Computed values

Formula & Space group & Functional & Mean Bader atomic volume of holmium [Å3] & Mean Bader atomic volume of nickel [Å3] & Mean Bader atomic volume of gallium [Å3] \\
\hline
Ho3Ni6Ga2 & Im-3m & r²SCAN & 17.6 & 13.9 & 16.7 \\